{"compound": "Cd3Ag2", "space_group": "P-3m1", "method": "r2SCAN+rVV10", "net magnetisation per formula unit [Bohr magnetons]": 0.00}
{"compound": "Ru5Sc3Si", "space_group": "R-3m", "method": "r2SCAN", "remark": "the magnetic order is undecided", "magnetic moment per formula unit [μB]": 1.72}
{"compound": "RhIrCaO6", "space_group": "P-31m", "method": "SOGGA", "remark": "another spin order may be lower", "total spin moment [μB per formula unit]": 1.95}
{"compound": "AuSiAs", "space_group": "Cmc21", "method": "r2SCAN", "magnetic moment per formula unit [μB]": 0.00}
{"compound": "V3Ta2B6", "space_group": "Cmmm", "method": "r2SCAN", "total magnetic moment [μB/formula unit]": 0.00}
{"compound": "La3SbO3F3", "space_group": "R-3m", "method": "r2SCAN+D4", "total magnetic moment per formula unit [μB]": 0.00}
{"compound": "CoTlF6", "space_group": "P-1", "method": "r2SCAN+U", "net moment [μB/formula unit]": 0.00}
{"compound": "Ga3PtCa", "space_group": "I4mm", "method": "r2SCAN", "magnetic moment per formula unit [μB]": 0.00}
{"compound": "Bi2ScLiK2", "space_group": "Ibam", "method": "PBE", "magnetic moment per formula unit [μB]": 0.00}
{"compound": "Ir4NiW5", "space_group": "P2_1/m", "method": "r2SCAN", "net magnetic moment [μB per formula unit]": 0.00}
{"compound": "Fe2CuTl2Li3Se6", "space_group": "P2", "method": "r2SCAN", "total spin moment [μB per formula unit]": 0.00}
{"compound": "AlMo2Nb", "space_group": "Cmmm", "method": "r2SCAN", "total spin moment per formula unit [μB]": 0.00}
{"compound": "BiLiO2", "space_group": "C2/c", "method": "r2SCAN+rVV10", "total magnetic moment [μB/formula unit]": 0.00}
{"compound": "Cu2MgIn2S5", "space_group": "C2221", "method": "r2SCAN", "magnetic moment [μB per formula unit]": 0.00}
{"compound": "BaCoO3", "space_group": "Pbcm", "method": "r2SCAN+U", "magnetic moment [μB per formula unit]": 0.00}
{"compound": "Re4CsO12", "space_group": "Im-3m", "method": "r2SCAN", "net moment per formula unit [μB]": 0.00}
{"compound": "Al2ZnCaGeTe3", "space_group": "P2_1", "method": "HSE06", "magnetic moment [μB/formula unit]": 0.00}
{"compound": "LaY3Sb4", "space_group": "Pm-3m", "method": "r2SCAN", "magnetic moment [μB/formula unit]": 0.00}
{"compound": "In4Sc4La5", "space_group": "I4/m", "method": "r2SCAN", "net moment [μB/formula unit]": 6.88}
{"compound": "TeSe5", "space_group": "C2", "method": "optB86b-vdW", "total magnetic moment [μB per formula unit]": 0.00}
{"compound": "Sc2BiP", "space_group": "R-3m", "method": "r2SCAN", "net magnetic moment [μB per formula unit]": 0.00}
{"compound": "NiNbScC3", "space_group": "P4/nmm", "method": "r2SCAN", "net magnetisation per formula unit [Bohr magnetons]": 0.00}
{"compound": "Pt3Li5Sb3", "space_group": "P6_3/mmc", "method": "r2SCAN", "total spin moment per formula unit [μB]": 0.00}
{"compound": "Al2Te2Se", "space_group": "Imm2", "method": "r2SCAN", "net moment per formula unit [μB]": 0.00}
{"compound": "AlPd2Ni4Ti5", "space_group": "Imm2", "method": "PBEsol", "remark": "another spin order may be lower", "net moment per formula unit [μB]": 0.67}
{"compound": "Sr7Sn3O2", "space_group": "Cmmm", "method": "r2SCAN", "magnetic moment [μB per formula unit]": 0.00}
{"compound": "TiCoIrAl", "space_group": "P4mm", "method": "PBE", "remark": "another spin order may be lower", "magnetic moment [μB per formula unit]": 1.02}
{"compound": "Mo2WN3", "space_group": "P-62m", "method": "r2SCAN", "total spin moment [μB/formula unit]": 0.00}
{"compound": "CsHgSb", "space_group": "P4/nmm", "method": "optB86b-vdW", "magnetic moment per formula unit [μB]": 0.00}
{"compound": "BaGa2Se4", "space_group": "I422", "method": "r2SCAN+rVV10", "magnetic moment [μB per formula unit]": 0.00}
{"compound": "ScMn", "space_group": "P4/mmm", "method": "r2SCAN", "remark": "the magnetic order is undecided", "net magnetic moment [μB/formula unit]": 0.00}
{"compound": "Ru48W15Hf", "space_group": "Fmm2", "method": "r2SCAN", "magnetic moment [μB per formula unit]": 0.00}